Simulation summary

Within r2SCAN+rVV10 with HSE06 band edges, Ba vacancy in BaSe3 (space group P-421m) (in the growth that favours it most) (remark: further charges may be stable) is found to have a defect formation energy with EF halfway between the VBM and CBM of 1.00 eV.
AuNbS3 (space group Cmcm) was studied in PBEsol, where its D(E) averaged from about 0.4 eV below to about 0.4 eV above EF equals 0.094 states/eV per atom.
Within r²SCAN, Rb2CuAsO4 (space group P21/m) is found to have an energy above hull (E_hull) of 1 meV per atom, a cohesive energy of 4.02 eV per atom and a mass per unit volume of 4.11 g/cc.
Within PBEsol, CaPd2GeSi (space group P4/nmm) (remark: without LO-TO splitting) is found to have a top zone-centre optical mode of 356 cm-1.
Within r2SCAN+U, Hf2MoO6 (space group P-1) (300 K) is found to have a lattice contribution to the thermal conductivity along a within one grain of size 100 nm of 15 W/m-K, a lattice thermal conductivity along the b axis within a single 100 nm grain of 8.3 W/m-K and a grain-interior phonon thermal conductivity parallel to c at 100 nm grain size of 9.4 W/m-K.
Y2Ag3AuAl4 (space group P-4m2) was studied in r²SCAN, where its Al 3p PDOS per atom integrated over occupied states equals 2.5 and its EF-referenced center of mass of the occupied Al 3p partial DOS equals -2.91 eV.
BaSrCa2Rh (space group P4/mmm) was studied in r²SCAN, where its Vzz at the Sr nucleus equals -8.61 ×10²¹ V/m², its Sr-site field-gradient asymmetry parameter equals 0.00, its absolute value of the nuclear quadrupole coupling constant of strontium equals 63.5 MHz, its highest zero-field quadrupole resonance frequency of the Sr nuclei equals 10.6 MHz and its Vzz at the Ca nucleus equals -4.12 ×10²¹ V/m².
Within r²SCAN, LaZn2AlSi (space group Imm2) is found to have an optical absorption per unit volume of a small spherical particle in water between 400 and 700 nm of 12 μm²/μm³ and an optical absorption per unit volume of a small spherical particle in water between 700 and 1350 nm of 4.6 μm²/μm³.
Within r²SCAN, Fe12Mn3Ni (space group Pm-3m) is found to have a D(E) averaged from about 0.4 eV below to about 0.4 eV above EF of 0.721 states/eV per atom, a near-EF spin polarization of -59.48 % and a largest single-site spin moment (m_max) of 3.493 Bohr magnetons.
Within r²SCAN, Y8Ag2In (space group C2/m) is found to have an average Bader volume of Y of 23.0 Å3, an average Bader volume of Ag of 42.5 Å3 and an average Bader volume of In of 49.4 Å3.
LaYPd4Sn2 (space group P-6m2) was studied in r²SCAN, where its width of the hyperbolic frequency range equals 0.00 eV and its absorptive part ε2 of the interband dielectric function averaged from 800 to 2500 nm equals 23.
BiGaO3 (space group Cm) was studied in SevenNet-0+D3(BJ) (machine-learned potential), where its lowest ω_opt(Γ) (< 0 if imaginary) equals 58.18 cm-1.
CsNa2As (space group R3m) was studied in HSE06, where its calculated minimum direct band gap equals 0.526 eV.
Experimentally, LiNbO3 (R3c) has a band gap of 4.0 eV (trigonal). ferroelectric lithium niobate (space group R3c) was studied in PBEsol+DMFT, where its calculated energy band gap equals 4.8 eV.
Within r²SCAN, the (010) surface of Ag3F8 (space group P21/c) is found to have a surface ionization energy of 9.2 eV.
LaMn2O5 (space group Pbam) was studied in r2SCAN+U, where its max. phonon frequency equals 692 cm-1, its highest long-wavelength LO phonon frequency ωLO equals 674 cm-1, its average phonon wavenumber equals 369 cm-1, its Debye temperature ΘD based on the mean phonon frequency ⟨ω⟩ equals 708 K, its largest gap in the phonon spectrum equals 0 cm-1 and its energy of zero-point lattice vibrations equals 68.7 meV per atom.
Within r²SCAN, the (0001) surface of LaTiGe3 (space group P63/mmc) (ending in half a plane of Ti over LaGe3) is found to have an isotropic surface stress f (tensile positive) of 0.5 N/m.
Lu2Pd2Pb (space group P4/mbm) was studied in r²SCAN, where its CIELAB lightness L* equals 79, its a* (CIELAB colour) equals 1, its colour coordinate b* equals 1 and its C* equals 1.
NiSnTeO6 (space group P-31c) was studied in r2SCAN+U, where its Vzz at the Te nucleus equals 0.67 ×10²¹ V/m², its Te-site field-gradient asymmetry parameter equals 0.00, its Vzz at the O nucleus equals 12.3 ×10²¹ V/m², its O-site field-gradient asymmetry parameter equals 0.96, its absolute value of the nuclear quadrupole coupling constant of oxygen equals 7.63 MHz and its highest zero-field quadrupole resonance frequency of the O nuclei equals 2.03 MHz.
Within PET-OMAD-S (machine-learned potential), Ag2MgGeTe4 (space group I-42m) (lattice fixed to that of K2MgGeTe4) (remark: without LO-TO splitting) is found to have a top zone-centre optical mode of 227 cm-1.
La2Ir4Ge3Si (space group P-4m2) was studied in r²SCAN, where its formation enthalpy equals -0.9 eV per atom.
In the lab, CdTe (zincblende, F-43m) shows a linear thermal expansion coefficient of 4.9 10⁻⁶/K (average). wurtzite cadmium telluride was studied in r2SCAN+rVV10, where its mean coefficient of linear thermal expansion at 100 K equals 2.2 ×10⁻⁶ K⁻¹, its mean coefficient of linear thermal expansion at 200 K equals 4.1 ×10⁻⁶ K⁻¹, its mean coefficient of linear thermal expansion at 300 K equals 4.5 ×10⁻⁶ K⁻¹, its mean coefficient of linear thermal expansion at 400 K equals 4.7 ×10⁻⁶ K⁻¹, its mean coefficient of linear thermal expansion at 500 K equals 4.8 ×10⁻⁶ K⁻¹ and its mean coefficient of linear thermal expansion at 700 K equals 4.8 ×10⁻⁶ K⁻¹.
Within r²SCAN, parascandolaite (potassium magnesium fluoride) is found to have a formation enthalpy of -3.6 eV per atom.
Within HSE06, Pt2Sc23Ga7O48 (space group P1) is found to have a formation enthalpy of -3.1 eV per atom.